- K₄CuHgO₄ (Imma): r2SCAN+rVV10 unit-cell volume 916.8 Å³, number of formula units Z 4
- 1T-zirconium disulphide: rVV10 conventional cell volume 69.21 Å³, number of atoms in the cell 3
- Mn₂GaC MAX phase (P6₃/mmc): DFT (PBEsol) cell volume 84.94 Å³, number of atoms in the cell 8
- Tb2Mg3Ni2 (Cmmm): r2SCAN meta-GGA unit cell volume 300.2 Å³, number of formula units Z 2
- MgNi₁₀Fe₁₄O₃₂ (C2/m): r2SCAN meta-GGA cell volume (Z = 2) 1146 Å³
- ZrWN₂ (R3̄m): optB88-vdW cell volume V (hexagonal axes, Z = 3) 132.5 Å³, volume per atom 11.04 Å³
- 4H-zinc monosulfide (P6₃mc): DFT (PBEsol) unit cell volume 153.3 Å³, number of atoms in the cell 8, volume per atom 19.17 Å³
- RbNa(OH)₂ (I4/mcm): r2SCAN+rVV10 conventional cell volume 305.8 Å³, number of formula units Z 4